Simulation summary

Crystal & Symmetry & System & Method & Remark & Result \\
\hline
xifengite (Fe$_5$Si$_3$) & - & (10$\bar{1}$2) facet & r²SCAN & - & surface formation energy 1.80 J m⁻² \\
BaBiBO4 & P21/m & - & r²SCAN & - & calculated VBM–CBM gap 3.03 eV \\
CsHf2Te4 & P2/m & - & r2SCAN+rVV10 & - & formation energy per atom -1.07 eV per atom \\
Si$_{2.278}$Ge$_{0.722}$N$_4$ & P6$_3$/m & disordered solid solution & r²SCAN & - & mean atomic volume 10.8 A^3/atom \\
IrInS & Pmn2$_1$ & - & PBEsol & doubtful & static relative permittivity 32.2 \\
(111) Ba$_2$ThS$_4$ surface & Pbam & - & r2SCAN+rVV10 & - & surface formation energy 0.71 J m⁻² \\
C$_{11}$H$_{11}$ClN$_2$O$_2$S & P$\bar{1}$ & - & r2SCAN+rVV10 & - & splitting of the top two valence bands 0.05 eV \\
Er(OH)$_2$Cl & P2$_1$/m & - & r2SCAN+rVV10 & 4f levels left out & area-normalized exfoliation energy 50.6 meV/Å^2; exfoliation energy 91 meV per atom; single-layer ionisation potential 7.62 eV; electron affinity of the monolayer 2.60 eV; monolayer thickness excluding van der Waals radii 5.29 angstrom \\
Al0.3125Ga0.6875As/ZnS0.3125Se0.6875 on GaAs(110) & - & - & HSE06 + SOC & - & valence band offset E$_v$(first layer) − E$_v$(second layer) 0.939 eV; calculated E$_g$(first layer) 1.72 eV; calculated E$_g$(second layer) 2.38 eV \\
Cs$_4$Cu$_4$TeSe$_3$ & Cm & - & PBEsol & - & incompressibility 15 GPa \\
Rb4LiI5 & R-3m & - & MACE-MPA-0 (machine-learned potential) & - & lowest optical phonon frequency at Γ (imaginary shown as negative) -86.60 1/cm \\
TaMnPt$_2$ & Pmmm & - & r²SCAN & - & largest sphere-integrated spin magnetic moment 3.85 Bohr magnetons \\